According to r2SCAN, FeCu2In4 intermetallic in Fmmm has a conventional cell volume of 515.1 Å³ and a number of atoms in the cell of 28.

At the LDA level, the gallium aluminum oxide Ga3AlO6 in Cm shows a unit-cell volume of 200.5 Å³ and a number of formula units Z of 2.